[SevenNet-0 (machine-learned potential)] Mg2CdZn2Se5 (P1), neutral zinc-on-selenium antisite (Zn_Se) (next to 1 Cd and 3 Mg), 30 atoms per supercell, pure elements as reference: formation energy = 3.60 eV
[r2SCAN meta-GGA] scheelite-type NaNdW2O8 (I-4), neutral tungsten vacancy (V_W), W-rich chemical potentials: formation energy = 12.57 eV
[DFT (PBEsol)] La2Rh4Ge3Si (P-4m2), neutral lanthanum vacancy (V_La), 30 atoms per supercell, pure elements as reference: formation energy = 4.51 eV
[r2SCAN+U] Li2ZnW2O8 (P-1), neutral O vacancy, O-rich: formation energy = 5.37 eV
[r2SCAN meta-GGA] Ba2Nb15O32 (R-3), neutral barium vacancy (V_Ba), Ba-rich chemical potentials: formation energy = 4.63 eV
[r2SCAN+rVV10] HfFeB4 (Cmmm), neutral boron vacancy (V_B) (site 3 of 3), 24 atoms per supercell, pure elements as reference: formation energy = 2.11 eV
[r2SCAN meta-GGA] MoAl12 (Im-3), neutral Mo vacancy, Mo-rich: formation energy = 2.65 eV
[HSE06 hybrid DFT] MgPb3S3Se (R3m), neutral selenium vacancy (V_Se), 32 atoms per supercell, pure elements as reference (remark: doubtful: it includes the strain energy of another functional's geometry): formation energy = 2.25 eV
[r2SCAN+rVV10] Al4(P2S6)3 (C2), neutral aluminum vacancy (V_Al), under Al-rich growth conditions, 2a site at x = 0, y = 0, z = 0: formation energy = 5.47 eV
[PET-OMat-S+D3(BJ) (machine-learned potential)] In3Ga5Se6S2 (P3m1), neutral gallium-on-indium antisite (Ga_In) (site 3 of 3), 48 atoms per supercell, pure elements as reference: formation energy = -0.30 eV
[r2SCAN+D3(BJ)-ATM] Cs2Y2S3Te (P3m1), neutral sulfur vacancy (V_S) (site 1 of 3), 32 atoms per supercell, pure elements as reference: formation energy = 5.45 eV
[r2SCAN meta-GGA] Co3GaC (Pm-3m), neutral gallium vacancy (V_Ga), Ga-rich chemical potentials: formation energy = 2.19 eV